{"formula": "orthorhombic Ca₆AuGa₅", "sg": "Cmmm, orthorhombic", "xc": "r²SCAN", "mean Bader charge (Ca) [e]": 1.32, "mean Bader charge (Au) [e]": -1.61, "mean Bader charge (Ga) [e]": -1.26}
{"formula": "cubic HgAl₂Se₄", "sg": "Fd3̄m, cubic", "xc": "r²SCAN", "remark": "without LO-TO splitting", "highest zone-center phonon frequency [cm⁻¹]": 371}
{"formula": "tetragonal TiFeIr₆", "sg": "P4/mmm, tetragonal", "xc": "r²SCAN + SOC", "orbital moments (spins along c, Fe) [μB]": 0.086}
{"formula": "orthorhombic SmPdAl", "sg": "Pnma, orthorhombic", "xc": "r²SCAN", "elastic constant (C11) [GPa]": 134, "elastic constant (C12) [GPa]": 65.7, "elastic constant (C13) [GPa]": 84.4, "elastic constant (C22) [GPa]": 147, "elastic constant (C23) [GPa]": 84.6, "elastic constant (C33) [GPa]": 129}
{"formula": "monoclinic TlAsSe₂", "sg": "P2₁/c, monoclinic", "xc": "MS2", "formation energy [eV per atom]": -0.2}
{"formula": "hexagonal Nb₂Co₃Ga", "sg": "P6₃/mmc, hexagonal", "case": "(101̄1) surface", "xc": "r²SCAN", "work function [eV]": 4.0}
{"formula": "orthorhombic SnGe₃Te₄", "sg": "Pmn2₁, orthorhombic", "case": "(0 1 0) surface, Ge termination above SnTe₄, from the bulk band edges", "xc": "r²SCAN+rVV10", "surface electron affinity [eV]": 3.7}
{"formula": "PtPdV6Si4", "sg": "Pm", "xc": "r²SCAN", "density of states within about 0.4 eV of the Fermi level [states/eV per atom]": 0.659}
{"formula": "orthorhombic niobium oxide trifluoride", "sg": "Aem2, orthorhombic", "xc": "r²SCAN+rVV10", "calculated least direct gap [eV]": 3.39}
{"formula": "cubic ZrPtGe", "sg": "F4̄3m, cubic", "xc": "r²SCAN", "mean longitudinal polar phonon [meV]": 26}
{"formula": "Ba2CuO3", "sg": "Immm", "case": "+3.6% biaxial strain in the (001) plane", "xc": "r²SCAN", "lattice constant a [Å]": 3.934, "lattice constant b [Å]": 4.264, "lattice constant c [Å]": 12.74, "density [g/cm³]": 5.999, "mean distance to the nearest neighbour [Å]": 2.179, "shortest distance from O to its first shell of neighbours [Å]": 1.895}
{"formula": "orthorhombic SrCuCrTe₃", "sg": "Cmcm, orthorhombic", "xc": "r²SCAN+rVV10", "electrons per atom (filled shells, Te 5p)": 4.8, "band centre from the Fermi level (filled shells, Te 5p) [eV]": -2.95}
{"formula": "In₀.₂₅Al₀.₇₅As/GaAs interface, (001) orientation, at the in-plane lattice constant of GaAs", "xc": "HSE06 + SOC", "electron barrier from the first layer into the second [eV]": -0.175, "hole barrier from the first layer into the second [eV]": -0.312, "calculated first layer's gap [eV]": 1.791, "calculated second layer's gap [eV]": 1.304}
{"formula": "orthorhombic In₂Al₃As₃Sb₂", "sg": "Imm2, orthorhombic", "case": "Te_Sb (next to 4 Al), site fraction 1/10", "xc": "PBEsol", "remark": "doubtful", "substitution energy [eV]": 0.0}
{"formula": "tetragonal CoSb₂O₄", "sg": "P4₂/m, tetragonal", "case": "evaluated at temperature T = 600 K", "xc": "r²SCAN+U", "lattice thermal conductivity [W/(m K)]": 1.4, "isotopically pure lattice thermal conductivity [W/(m K)]": 1.4, "lattice thermal conductivity in 100 nm grains [W/(m K)]": 1.3, "lattice thermal diffusivity [mm²/s]": 0.55, "isochoric heat capacity [MJ/(m³ K)]": 2.50, "heat capacity weighted anharmonic linewidth percent of frequency": 6.2}
{"formula": "tetragonal Mn₂PtGe", "sg": "P4/mmm, tetragonal", "case": "uniaxially strained by -1.2% along [100]", "xc": "PBEsol+DMFT", "calculated band gap [eV]": 0.0}
{"formula": "cubic boron monophosphide", "case": "(3 3 1) surface", "xc": "r²SCAN", "remark": "may be polar", "surface energy [J/m²]": 2.4}
{"formula": "NaZr2(AsO4)3", "sg": "R-3c", "xc": "r²SCAN", "nearest neighbours (As–O) [Å]": 1.68, "nearest neighbours (Zr–O) [Å]": 2.05, "nearest neighbours (Na–O) [Å]": 2.49}
{"formula": "tetragonal Sr₂Pd₃AgIn₄", "sg": "P4̄m2, tetragonal", "xc": "r²SCAN", "interband ε2 (3 eV)": 4.8, "interband ε2 (5 eV)": 4.3}
{"formula": "tetragonal K₄SI₂", "sg": "I4/mmm, tetragonal", "xc": "r²SCAN+rVV10", "electron density of states mass [m_e]": 0.40, "effective density of conduction states at 300 K [per cm³]": 6.4e+18, "distance to the next conduction band [eV]": 1.51, "hole mass [m_e]": 1.6, "hole density of states mass [m_e]": 4.9, "effective density of valence states at 300 K [per cm³]": 2.7e+20}
{"formula": "cubic HgZn₃Se₄", "sg": "P4̄3m, cubic", "xc": "Stillinger-Weber (force field)", "lowest optical phonon at the zone centre (negative if imaginary) [cm⁻¹]": 81.51}
{"formula": "K2Na3SiP3", "sg": "Pnma", "xc": "r²SCAN+rVV10", "electrons per atom (filled shells, K 3p)": 6.0, "band centre from the valence band top (filled shells, K 3p) [eV]": -14.33, "electrons per atom (filled shells, Si 3p)": 2.6, "electrons per atom (filled shells, P 3p)": 4.4, "band centre from the valence band top (filled shells, P 3p) [eV]": -1.47}
{"formula": "trigonal Zn₂MgO₃", "sg": "P3̄m1, trigonal", "xc": "PBEsol", "formation energy [eV per atom]": -1.8}
{"formula": "CdMnSe2", "sg": "Cm", "case": "+0.8% biaxial strain in the (001) plane", "xc": "PBEsol", "remark": "doubtful", "hole mass (harmonic mean over directions) [m_e]": 0.409}
{"formula": "Ir6ZnGa5", "sg": "Immm", "xc": "r²SCAN", "shear modulus [GPa]": 96.6, "Young's modulus [GPa]": 256, "Poisson ratio": 0.33, "density [g/cm³]": 15.8, "hydrostatic bulk modulus [GPa]": 247, "universal anisotropy index": 0.00}
{"formula": "tetragonal HgCdTe₂(100) [zincblende (110)] on a tetragonal BaAu₂O₄(112) substrate", "xc": "r²SCAN+rVV10 with HSE06 band edges", "valence offset (film less substrate) [eV]": 1.38, "conduction offset (film less substrate) [eV]": -1.20}
{"formula": "monoclinic GaAl₂N₃", "sg": "Cc, monoclinic", "case": "hole carriers", "xc": "r²SCAN + SOC", "Seebeck coefficient at 600 K (doping 1e+18 per cm³) [μV/K]": 787, "Seebeck coefficient at 600 K (doping 1e+19 per cm³) [μV/K]": 589, "Seebeck coefficient at 600 K (doping 1e+20 per cm³) [μV/K]": 391, "Seebeck coefficient at 600 K (doping 1e+21 per cm³) [μV/K]": 198}
{"formula": "NaLiGa2Si4O12", "sg": "C2", "xc": "r²SCAN", "field gradient Vzz (Na) [×10²¹ V/m²]": 1.53, "field gradient's asymmetry (Na)": 0.08, "quadrupole coupling size (Na) [MHz]": 3.85, "highest NQR line (Na) [MHz]": 1.93, "field gradient Vzz (Li) [×10²¹ V/m²]": -0.085, "field gradient's asymmetry (Li)": 0.25}
{"formula": "InAsS3", "sg": "Cmc21", "xc": "r²SCAN+rVV10", "remark": "has imaginary modes", "most imaginary phonon frequency [cm-1]": -14, "highest phonon frequency [cm-1]": 357, "highest longitudinal phonon frequency at gamma [cm-1]": 357}
{"formula": "tetragonal zinc aluminum selenide", "sg": "P4̄2m, tetragonal", "measured": "ZnAl2Se4 (I-4): density = 4.37 g/cm³ (direct experimental density, not x-ray); ZnAl2Se4 (defect chalcopyrite, I-4): bulk modulus = 43.7 GPa (second-order Birch-Murnaghan fit, high-pressure X-ray diffraction)", "xc": "r²SCAN", "shear modulus [GPa]": 29.3, "Young's modulus [GPa]": 73.7, "Poisson ratio": 0.26, "density [g/cm³]": 4.31, "hydrostatic bulk modulus [GPa]": 50.1, "universal anisotropy index": 1.0}
{"formula": "C36 TaZn₂", "sg": "P6₃/mmc, hexagonal", "xc": "r²SCAN", "remark": "metallic, and in good metals electrons carry most of the heat", "bulk over shear modulus": 1.62, "longitudinal sound speed [km/s]": 5.10, "transverse sound speed [km/s]": 2.97, "mean sound speed [km/s]": 3.29, "Debye temperature [K]": 402, "minimum lattice thermal conductivity [W/(m K)]": 1.0}
{"formula": "Na2PuO3", "sg": "C2/c", "xc": "r²SCAN+U", "largest spin moment within a sphere [μB]": 3.57}